Q: What does DFT-PBEsol give for Pt5AlP (P4/mmm)?
A: The maximum-to-minimum directional resistivity ratio is 1.57, the ρ_el-ph (T = 300 K, lowest-resistivity direction) is 14.90 uOhm cm and the 300 K nanowire resistivity for a square cross section 8 nm on a side is 46.8 uOhm cm.

Q: What does DFT-PBEsol give for RuSb (Pnma)?
A: The maximum-to-minimum directional resistivity ratio is 3.45, the ρ_el-ph (T = 300 K, lowest-resistivity direction) is 33.53 uOhm cm, the 300 K nanowire resistivity for a square cross section 8 nm on a side is 39.8 uOhm cm, the τ_Drude(300 K) is 6.3 fs, the DFT-PBEsol intraband plasma frequency is 3.66 eV and the Ziman resistivity ρ_e-ph at T = 77 K is 10.94 uOhm cm.